Within r2SCAN meta-GGA, BaAuZn2Sn (space group I4mm, no. 107) is found to have a density of states at the Fermi level with spin-orbit coupling of 0.37 per eV per atom.
Cs2Sr(N3)4 (space group Cmcm, no. 63) was studied in r²SCAN shifted to the HSE06 gap, where its static refractive index n(0) equals 1.79, its high-frequency dielectric constant ε∞ equals 3.20, its refractive index at a wavelength of 589 nm equals 1.83, its birefringence Δn at long wavelengths equals 0.396, its birefringence Δn at 589 nm equals 0.434 and its Abbe no. equals 27.
Within r²SCAN+rVV10, C6H12Cl2CuN4O4 (space group P21/c, no. 14) is found to have a mean Cu Bader volume of 9.7 Å³, a mean C Bader volume of 6.6 Å³, a mean O Bader volume of 14.8 Å³, a mean N Bader volume of 15.6 Å³, a mean H Bader volume of 3.7 Å³ and a mean Cl Bader volume of 33.2 Å³.
Co4MnS8 (space group C2/m, no. 12) was studied in time-dependent r²SCAN, where its energy of the dominant peak in the electron energy-loss spectrum from time-dependent DFT equals 23.5 eV.